formula, symmetry, functional, result, experiment
TiAg3F7, R3m, r²SCAN shifted to the HSE06 gap, refractive index at 589 nm (across c) 1.87; refractive index at 589 nm (along c) 1.82, -
LaO(OH), P21/m, r²SCAN shifted to the HSE06 gap, refractive index at 589 nm (nearly perpendicular to the ab plane) 1.86; refractive index at 589 nm (along b) 1.90; refractive index at 589 nm (at 3° from a) 1.91, "refractive index = 1.798 (at 589 nm, mean index, hydrothermally grown)"
NaBi3O10As2, P1, r²SCAN shifted to the HSE06 gap, refractive index at 589 nm (at 57° from b) 2.04; refractive index at 589 nm (along c) 2.08; refractive index at 589 nm (at 33° from a) 2.12, -
RbGdZnTe3, Cmcm, r²SCAN+rVV10 shifted to the HSE06 gap, refractive index at 589 nm (along a) 3.01; refractive index at 589 nm (along b) 2.69; refractive index at 589 nm (along c) 2.95, -